Simulation summary

Sc$_{3}$Au$_{2}$Zn (P4/mmm, no. 123); DFT-r2SCAN; conventional cell volume: 114.4 Å³; number of formula units Z: 1; volume per atom: 19.07 Å³
strontium metatantalate (Pbam, no. 55); DFT-r2SCAN; cell volume (Z = 2): 240.4 Å³; volume per atom: 13.36 Å³
Hf$_{4}$Fe$_{2}$IrRh (P4/mmm, no. 123); DFT-PBEsol; cell volume V: 128.2 Å³; number of formula units Z: 1
Fe$_{2}$Ag$_{3}$Ge (P6$_{3}$/mmc, no. 194); SevenNet-l3i5 (machine-learned potential); unit cell volume (Z = 2): 203.1 Å³; volume per atom: 16.93 Å³
SnPbSi$_{2}$O$_{8}$ (Pmmm, no. 47); DFT-PBEsol; unit cell volume: 124.2 Å³; number of atoms in the cell: 12
HgCdPCl2 (C2/m); DFT-r2SCAN; unit cell volume (20 atoms): 480.2 Å³
Ga$_{3}$N$_{2}$O$_{2}$F$_{11}$ (P$\bar{1}$, no. 2); r2SCAN+rVV10; unit cell volume (Z = 1): 221.6 Å³
magnesium antimonide (Ia$\bar{3}$, no. 206); r2SCAN+rVV10; unit cell volume (80 atoms): 2336 Å³
SrPbO2 (P21/m); DFT-r2SCAN; cell volume: 164.6 Å³; number of atoms in the cell: 8; volume per atom: 20.57 Å³
CdHgTe$_{2}$ (P3m1, no. 156); AM05; cell volume V: 140.3 Å³; number of formula units Z: 1
BaHfSb2 (C2/m); optPBE-vdW; unit cell volume (8 atoms): 261.5 Å³
Ti2PtPd (Cmmm); optB88-vdW; unit cell volume (8 atoms): 123.8 Å³
monoclinic copper germanium sulfide (Cc, no. 9); r2SCANh; cell volume V (Z = 4): 438.5 Å³
niobium arsenide (I4$_{1}$md, no. 109); DFT-PBEsol; unit-cell volume: 137.2 Å³; number of formula units Z: 4; volume per atom: 17.15 Å³
TiTaGe$_{2}$Si$_{2}$ (F222, no. 22); PET-OMat-S (machine-learned potential); unit-cell volume (24 atoms): 369.5 Å³
Mg$_{8}$Ni$_{7}$RuRh$_{8}$In$_{8}$ (I$\bar{4}$m2, no. 119); DFT-r2SCAN; conventional cell volume (64 atoms): 963.8 Å³
TiBeB (Cmcm, no. 63); DFT-PBE; unit cell volume: 133.7 Å³; number of formula units Z: 4; volume per atom: 11.14 Å³
AlB$_{2}$P$_{2}$As (Imm2, no. 44); DFT-PBEsol; volume of the conventional unit cell (Z = 2): 178.8 Å³
NbS2Cl2 (C2/m); DFT-r2SCAN; cell volume V (20 atoms): 461.2 Å³
K$_{2}$MgGeS$_{4}$ (I$\bar{4}$2m, no. 121); DFT-r2SCAN; unit cell volume: 383.2 Å³; number of atoms in the cell: 16
KTiO$_{6}$I (P312, no. 149); DFT-r2SCAN; conventional cell volume: 137.0 Å³; number of formula units Z: 1
Ta$_{4}$V$_{4}$Fe$_{3}$Co (P4/nbm, no. 125); DFT-r2SCAN; conventional cell volume: 337.5 Å³; number of atoms in the cell: 24
CsNaLi2Se2 (P4mm); DFT-PBEsol; cell volume V (6 atoms): 155.0 Å³
indium germanate (Fd$\bar{3}$m, no. 227); revPBE+D3(BJ); unit cell volume (Z = 8): 953.3 Å³
ordered GaP$_{0.5}$As$_{0.5}$ (P3m1, no. 156); PET-OMAD-S (machine-learned potential); cell volume V: 85.46 Å³; number of atoms in the cell: 4
Mo₃ReS₈ (Pmm2, orthorhombic); PBE+D3(BJ); volume of the unit cell (12 atoms): 205.4 Å³
LiMgWPd$_{9}$ (I4/mmm, no. 139); DFT-HSE06; volume of the conventional unit cell: 716.6 Å³; number of formula units Z: 4
Ti$_{2}$PtSi$_{2}$ (Immm, no. 71); DFT (LDA); volume of the unit cell (10 atoms): 144.6 Å³; volume per atom: 14.46 Å³
MgCr(CO3)2 (C2); r2SCAN+U+rVV10; unit cell volume: 1542 Å³; number of atoms in the cell: 160
NpAm$_{2}$N$_{4}$ (Pbam, no. 55); DFT-r2SCAN; unit cell volume (14 atoms): 206.6 Å³
Ag$_{2}$HfSiO$_{5}$ (Pm, no. 6); DFT-r2SCAN; unit-cell volume: 948.2 Å³; number of atoms in the cell: 72
Mg₂Pb₂Se₃Te (#160); DFT-PBE; cell volume V (hexagonal axes, 24 atoms): 866.9 Å³; volume per atom: 36.12 Å³